DFT results

compound & space group & system & method & remark & result \\
\hline
Au2PtZn6 & Fmmm, no. 69 & - & DFT (r2SCAN) & - & mean Bader charge on platinum atoms -0.97 e; mean Bader charge on gold atoms -0.78 e; mean Bader charge on zinc atoms 0.42 e \\
MgZr2C & R3m & - & DFT (r2SCAN) & - & EFG Vzz (Mg) -1.96 ×10²¹ V/m²; ηQ(Mg) 0.00; absolute value of the nuclear quadrupole coupling constant of magnesium 9.41 MHz; highest NQR transition frequency for Mg 2.82 MHz; EFG Vzz (C) 0.25 ×10²¹ V/m²; ηQ(C) 0.00 \\
amorphous 41.8La2O3–44HfO2–7.1ZrO2–7.1TeO2 (mol%) & - & - & r²SCAN+rVV10 & a learned potential made the glass & Born effective charge averaged over Hf atoms 4.73 e; Born effective charge averaged over La atoms 4.16 e; Born effective charge averaged over O atoms -2.56 e; Born effective charge averaged over Te atoms 3.73 e; Born effective charge averaged over Zr atoms 5.05 e \\
olivine-type Mg2S4Si (121) & - & S termination above 2 S, from the bulk band edges & hybrid DFT (HSE06) & - & CBM depth below vacuum 3.2 eV \\
half-Heusler HfIrSb & F-43m, no. 216 & - & HSE06 + SOC & - & intrinsic conductivity per unit relaxation time (σ/τ) at T = 900 K 0.00038 ×10¹⁸ per Ω m s \\
ScSe3Sn & Cmc21, no. 36 & - & r²SCAN + SOC & The undoped crystal's own electrons and holes change the coefficient by 10 μV/K or more up to 10²¹ per cm³ at 300 K, up to 10²¹ at 600 K and up to 10²¹ at 900 K, and the second set's often at heavier doping and lower temperature too. Those values, of which some even have their sign reversed, hang on the overlap, and on giving electrons and holes the same relaxation time. r2SCAN can close a real gap. HSE06 gives these bands no gap & intrinsic Scc(300 K) 1 μV/K; intrinsic Scc(600 K) 1 μV/K; intrinsic Scc(900 K) 0 μV/K \\
ordered ZnSe0.25S0.75 (11-20) & R3m, no. 160 & Zn4SeS3 termination above Zn4SeS3 & DFT (r2SCAN) & - & specific surface energy 0.5 J/m^2 \\
palladous nitrate & P21/c, no. 14 & O-site F, site multiplicity 4, Wyckoff letter e, coordinates 0.03 0.19 0.21 & r²SCAN+rVV10 with HSE06 band edges & further charges may be stable & zero-phonon transition energy for hole capture by the q = -1 defect 2.01 eV; lattice reorganization energy λ (h⁺ capture, initial q = -1) 0.43 eV; luminescence peak if a centre of charge -1 captures a hole radiatively 1.58 eV \\
ScRu3Ga2 & Cmmm & - & DFT (r2SCAN) & - & absolute value of the nuclear quadrupole coupling constant of gallium 9.01 MHz; highest NQR transition frequency for Ga 4.70 MHz \\
AlInMgO4 & P4122, no. 91 & for T = 300 K & DFT (r2SCAN) & - & a-axis lattice thermal conductivity 19 W/(m·K); phonon thermal conductivity along b 19 W/(m·K); phonon thermal conductivity parallel to c 20 W/(m·K) \\
AlCrSe3 & Cmc21, no. 36 & - & r²SCAN+rVV10 shifted to the HSE06 gap & - & static refractive index n(0) 2.86; optical permittivity ε_opt 8.16; n at 589 nm 3.39; birefringence in the long-wavelength limit 0.147; Δn(589 nm) 0.371; threshold energy for direct absorption of 1 per micrometer 1.69 eV \\
Ce6Mg2Pu & C2/m, no. 12 & - & DFT (r2SCAN) & - & plasma frequency 1.49 eV; root mean square (RMS) electron velocity on the Fermi surface 1.42 ×10⁵ m/s; ρλ 36.9 ×10⁻¹⁶ Ω m²; minimum plasma energy ħω_p 1.36 eV; highest plasma frequency ωp in any direction 1.59 eV; resistivity–mean free path product along the best axis 30.6 ×10⁻¹⁶ Ω m² \\